Simulation summary

trigonal ordered InP0.5As0.5 (space group P3m1)
functional: HSE06
computed smallest direct gap: 0.836 eV

hexagonal Co5Ni (space group P-62m)
functional: PBEsol
current-weighted average electron MFP ⟨ℓ⟩ at room temperature: 63 nm
current spin polarization (majority spin positive): 92 %

rhombohedral ordered Cd0.8Hg0.2Se (space group R3m), (11-20) surface plane, d_slab = 6.5 Å
functional: HSE06
E_vac − E_VBM: 6.1 eV

hexagonal CoHfSn (space group P-62m)
functional: r2SCAN
formation energy from the elements: -0.4 eV atom⁻¹

tetragonal Ge2O6Sn (space group P4_2/mnm)
functional: HSE06
computed minimum direct band gap: 3.21 eV

rhombohedral NiRh2Sc4 (space group R-3m)
functional: r2SCAN
elastic stiffness constant C11: 167 GPa
elastic stiffness constant C12: 80.7 GPa
elastic stiffness constant C13: 88.5 GPa
elastic stiffness constant C33: 144 GPa
elastic stiffness constant C44: 56.1 GPa
elastic stiffness constant C14: 18.6 GPa

tetragonal hafnium germanate (HfGeO4) (space group I4_1/a), (001) surface plane
functional: r2SCAN
surface χ (semilocal DFT): 3.04 eV
surface ionization energy (IE) calculated with a semilocal XC functional: 8.06 eV

tetragonal AgCr4S8Zn (space group I-4m2), Zn_Cr⁰, 28-atom simulation cell, with respect to the elemental phases
functional: HSE06
remark: doubtful: it includes the strain energy of another functional's geometry
E_form: 2.4 eV

tetragonal BaFMgSb (space group P4/nmm), (101) surface plane
functional: r2SCAN
specific surface energy: 0.6 J m-2

orthorhombic CoGaMg (space group Imma)
functional: r2SCAN
optical reflectivity R at 450 nm: 50 %
optical reflectivity R at 550 nm: 54 %
optical reflectivity R at 633 nm: 59 %
optical reflectivity R at 650 nm: 60 %

trigonal Br8PuTl6 (space group P-31m)
functional: r2SCAN+U
Pu-projected spin moment magnitude from a calculation with spin-orbit coupling: 5.24 μ_B
net spin moment μ_S from a spin-orbit calculation: 5.78 μB per formula unit

tetragonal ordered Mg0.5Zn0.5Se (space group I-42d), Al_Zn
functional: HSE06
ε(+1/0) − E_v: 3.02 eV
E_c − ε(+1/0): 0.04 eV